DFT results

[HSE06] SrNbNO2 (P4mm), Ba substituting for Sr, 1 in 8: substitutional energy = 0.1 eV
[r2SCAN+rVV10 with HSE06 band edges] monoclinic Ga2O3(100)/cubic CsPbBr3(100) interface: valence band offset of the film with respect to the substrate = -2.91 eV
[r2SCAN] Sc5As4Te (Immm): Sc 3d projected DOS at the Fermi level (states/eV per Sc atom) = 0.36, As 4s projected DOS at the Fermi level (states/eV per As atom) = 0.001, As 4p projected DOS at the Fermi level (states/eV per As atom) = 0.046, Te 5s projected DOS at the Fermi level (states/eV per Te atom) = 0.001, Te 5p projected DOS at the Fermi level (states/eV per Te atom) = 0.041
[HSE06, on the structure from r2SCAN+U, of the electrons alone, at long wavelengths] CrTaO4 (chromium(III) tantalate) (I4_1md): birefringence δ = 0.112, refractive index (RI) = 2.224
[r2SCAN+U] Sr3FeSb2O9 (C2/m): DOS at the Fermi level = 0.057 per eV per atom
[r2SCAN] NiIrB (Fdd2): DOS at the Fermi level = 0.57 per eV per atom
[r2SCAN] YMgRhSi2 (C2/m): single-crystal elastic constant C11 = 140 GPa, single-crystal elastic constant C12 = 83.5 GPa, single-crystal elastic constant C13 = 68.0 GPa, single-crystal elastic constant C22 = 193 GPa, single-crystal elastic constant C23 = 55.2 GPa, single-crystal elastic constant C33 = 174 GPa
[r2SCAN+U] CsBa2Mn2F11 (I4/mmm): n-type DOS effective mass = 8.1 m₀, N_c at 300 K = 5.8e+20 cm^-3, splitting between the lowest CB and the next like-spin CB = 0.00 eV, hole effective mass m_p* = 18 m₀, density-of-states mass m_d* for holes = 9.4 m₀, N_V (300 K) = 7.3e+20 cm^-3
[r2SCAN] Fr2NaGa3F12 (R-3m): mean Bader effective charge Q_B of Fr = 0.96 e, mean Bader effective charge Q_B of Na = 0.91 e, mean Bader effective charge Q_B of Ga = 2.21 e, mean Bader effective charge Q_B of F = -0.79 e
[r2SCAN] MgCu4Zn8 (I4/m): cell volume per atom = 13 A^3/atom
[HSE06] DyBi2O4I (P4/mmm), Sn substituting for Bi (remark: 4f levels left out): (0/+1) CTL above the VBM = 0.82 eV, (0/+1) CTL below the CBM = 1.35 eV, (-1/0) CTL above the VBM = 1.17 eV, (-1/0) CTL below the CBM = 1.00 eV
[r2SCAN] GdBiTaV5O18 (P1): B_0 = 36 GPa
[r2SCAN] LiSrBiS3 (P21/m): computed SOC-corrected minimum direct gap = 1.60 eV
[r2SCAN] La3Ru (Cmcm): CIELAB lightness = 80, CIE 1976 a* coordinate = -1, b* = 2, C* value in CIELAB color space = 2
[r2SCAN] K2LiTaO4 (I-4): mean Bader effective charge Q_B of K = 0.85 e, mean Bader effective charge Q_B of Li = 0.90 e, mean Bader effective charge Q_B of Ta = 2.73 e, mean Bader effective charge Q_B of O = -1.33 e
[r2SCAN] AgAlSiS4 (I-4) (remark: signs depend on the cell's orientation): electro-optical coefficient r41 = 2.61 pm/V, electro-optical coefficient r63 = 1.99 pm/V, electro-optical coefficient r13 = -0.37 pm/V, electro-optical coefficient r51 = -0.12 pm/V
[r2SCAN] Ca2Pd6Si (R-3m): single-crystal elastic constant C11 = 166 GPa, single-crystal elastic constant C12 = 84.3 GPa, single-crystal elastic constant C13 = 111 GPa, single-crystal elastic constant C33 = 125 GPa, single-crystal elastic constant C44 = 27.8 GPa, single-crystal elastic constant C14 = -7.1 GPa
[BLYP] TiMoPt6 (P4/mmm): density of states within about 0.2 eV of the Fermi energy = 0.899 states/eV per atom, spin polarization around the Fermi energy = 48.00 %, largest single-site spin moment (m_max) = 1.172 μB
[HSE06] K3Mo10O30 (C2/m): Debye temperature (Θ_D) = 358 K; vs experimental value: K0.30MoO3 (alloy, C2/m): Debye temperature 320 K (calorimetric, low-temperature specific heat)
[r2SCAN] SrCaPd5As2 (P4/mmm): 450 nm reflectance = 45 %, 550 nm reflectance = 48 %, 633 nm reflectance = 50 %, 650 nm reflectance = 50 %
[r2SCAN] Ba2ZnTeO6 (Fm-3m), T = 600 K: third-order anharmonic force in classically sampled thermal configurations as a percent of the harmonic force = 22, four-phonon share of heat-carrying phonon scattering in per cent = 20, percentage of κ_lat carried by phonon coherences = 16
[r2SCAN] Pd4AgTe (P2_1/m): B_0 = 106 GPa
[HSE06] GaAs (gallium monoarsenide), Mg–Se complex (Mg_Ga–Se_As): complex binding energy for p-type limit, E_F = E_v (energy cost of separating the pair) = 0.68 eV, complex binding energy for E_F = E_v + E_g/2 (energy cost of separating the pair) = 0.68 eV, complex binding energy for n-type limit, E_F = E_c (energy cost of separating the pair) = 0.68 eV, complex binding energy for neutral pair from neutral constituents (energy cost of separating the pair) = 2.02 eV
[r2SCAN + spin-orbit coupling] Rb6CaCl8 (R-3): magnitude of the valence-band spin splitting = 0.00 meV, k-linear spin-splitting coefficient of the valence band = 0.00 eV Å, conduction band spin-splitting energy = 0.00 meV, spin-splitting parameter α of the conduction band = 0.00 eV Å
[r2SCAN] Zr4C3 (C2/m): total magnetic moment per atom = 0.0 μ_B/atom
[r2SCAN] GdPt (Pnma): Gd-site V_zz = 7.60 ×10²¹ V/m², EFG asymmetry (Gd) = 0.81, Gd quadrupolar coupling constant C_Q (absolute value) = 233 MHz, highest NQR transition frequency for Gd = 129 MHz
[r2SCAN] Nd2Ga2Ge (Cmcm) (remark: 4f levels left out): computed energy gap = 0.0 eV
[r2SCAN] Ti2HfN3 (Immm): intrinsic resistivity at 300 K = 25 μΩ-cm
[r2SCAN] TaNb14In (P4/mmm): Ta 5d projected DOS at the Fermi level (states/eV per Ta atom) = 0.73, Nb 4d projected DOS at the Fermi level (states/eV per Nb atom) = 1.04, In 5s projected DOS at the Fermi level (states/eV per In atom) = 0.056, In 5p projected DOS at the Fermi level (states/eV per In atom) = 0.33
[PBEsol] BaPd5Au7 (C2), neutral Au vacancy (next to 7 Au, 1 Ba and 6 Pd), vs. pure elements, 26 atoms/cell: E_f = 1.2 eV
[r2SCAN+rVV10] amorphous Ta75Ti15Ba10 oxide (remark: a learned potential made the glass): volumetric mass density = 6.95 g/cm3
[r2SCAN+rVV10] Ba2HgO2Br2 (C2/m): single-crystal elastic constant C11 = 81.8 GPa, single-crystal elastic constant C12 = 29.6 GPa, single-crystal elastic constant C13 = 28.9 GPa, single-crystal elastic constant C22 = 61.9 GPa, single-crystal elastic constant C23 = 30.1 GPa, single-crystal elastic constant C33 = 52.0 GPa